Computed values

formula, symmetry, method, remark, result
ZrS3, Cmcm, r²SCAN+rVV10, has imaginary modes, minimum phonon frequency (negative if imaginary) -20 1/cm; maximum phonon wavenumber 543 1/cm
CuV3O8, Cm, r2SCAN, has imaginary modes, minimum phonon frequency (negative if imaginary) -17 1/cm
Ba8Y4CuW3O24, I4/mmm, r2SCAN, has imaginary modes, minimum phonon frequency (negative if imaginary) -57 1/cm; maximum phonon wavenumber 867 1/cm
PbAl12O19, P63/mmc, r2SCAN, has imaginary modes, minimum phonon frequency (negative if imaginary) -129 1/cm; maximum phonon wavenumber 897 1/cm; zone-center wavenumber νLO of the highest longitudinal mode 892 1/cm
PbTiO3, R-3c, r2SCAN, has imaginary modes, minimum phonon frequency (negative if imaginary) -171 1/cm; maximum phonon wavenumber 800 1/cm
W2MoTe4Se2, P3m1, r²SCAN+rVV10, has imaginary modes, minimum phonon frequency (negative if imaginary) -8 1/cm
Ta2W2O11, R-3m, r²SCAN+rVV10, has imaginary modes, minimum phonon frequency (negative if imaginary) -34 1/cm; maximum phonon wavenumber 1079 1/cm; zone-center wavenumber νLO of the highest longitudinal mode 1079 1/cm
Rb2BaCr2O8, R-3m, r2SCAN, has imaginary modes, minimum phonon frequency (negative if imaginary) -26 1/cm; maximum phonon wavenumber 985 1/cm; zone-center wavenumber νLO of the highest longitudinal mode 984 1/cm
La2ZnMnO6, C2/m, r²SCAN+U, has imaginary modes, minimum phonon frequency (negative if imaginary) -51 1/cm; maximum phonon wavenumber 693 1/cm